Computed values

crystal & space group & functional & result \\
\hline
CsSb3O4Cl2 & P1 & r²SCANh & unit-cell volume (Z = 1) 279.1 Å³; volume per atom 27.91 Å³ \\
cesium diuranate (Cs$_2$U$_2$O$_7$) & C2/m & vdW-DF2 & unit-cell volume (Z = 2) 467.5 Å³ \\
Ba$_3$PtS$_2$ & Immm & r²SCAN+rVV10 & unit-cell volume 388.4 Å³; number of atoms in the cell 12; volume per atom 32.37 Å³ \\
Ge$_3$SiSn$_2$Sr$_4$ & Cm & DFT (PBEsol) & unit-cell volume (20 atoms) 539.4 Å³ \\
B$_8$LuY & Pmc2$_1$ & MACE-MPA-0 (machine-learned potential) & unit-cell volume 198.9 Å³; number of atoms in the cell 20 \\
L10 CuNi & P4/mmm & DFT (r2SCAN) & unit-cell volume 21.73 Å³; number of formula units Z 1 \\
Ga2Sn2S5 & Pna21 & r²SCAN0 & unit-cell volume 868.0 Å³; number of atoms in the cell 36 \\
CuBiS2 & R-3m & r²SCAN+D4 & unit-cell volume (hexagonal axes) 321.4 Å³; number of formula units Z 3; volume per atom 26.78 Å³ \\
W2MoNbS8 & P-6m2 & PBE+D3(BJ) & unit-cell volume 211.5 Å³; number of formula units Z 1 \\
rock-salt strontium oxide & Fm$\bar{3}$m & AFQMC & unit-cell volume (Z = 4) 136.8 Å³ \\
cubic barium stannate & Pm$\bar{3}$m & DFT (PBE) & unit-cell volume (Z = 1) 72.75 Å³ \\
CrV4CN4 & Amm2 & DFT (r2SCAN) & unit-cell volume (Z = 2) 168.8 Å³; volume per atom 8.440 Å³ \\